According to PET-MAD-S 1.6 (machine-learned potential), Ga4Al3P2As5 in Imm2 has a unit-cell volume of 619.4 Å³ and a number of atoms in the cell of 28.
According to r2SCAN, 5H-BaCrO3 (remark: not the ground state) has a unit-cell volume of 314.1 Å³, a number of formula units Z of 5 and a volume per atom of 12.56 Å³.